Calculated properties

Task: estimate the r2SCAN+U result for Er2CuB4O10 (space group P2_1/c).
Answer: Curie-Weiss temperature ΘCW (4f moments not included) 0.82 K

Q: What does r2SCAN give for HgMnS2 (space group R-3m) (remark: has imaginary modes)?
A: The phonon ω_min (imaginary modes negative) is -17 cm⁻¹.

Task: estimate the r2SCAN+SOC result for LiBaAs (space group P-6m2) (remark: The undoped crystal's own electrons and holes change the coefficient by 10 μV/K or more up to 10¹⁸ per cm³ at 900 K, and the second set's often at heavier doping and lower temperature too. Those values hang on the gap, and on giving electrons and holes the same relaxation time. r2SCAN usually makes a gap too narrow. HSE06 gives these bands a gap of 1.20 eV).
Answer: Seebeck coefficient S of the undoped material at 600 K -106 μV/K and Seebeck coefficient S of the undoped material at 900 K -6 μV/K

Task: estimate the PBEsol result for VNi5 (space group F-43m).
Answer: cell volume per atom 11.0 A^3/atom